DFT results

LiPdTl2 (Fm-3m) by PBEsol with the coupling to phonons, with spin-orbit coupling -> γ (with SOC) 4.85 mJ/(mol K²)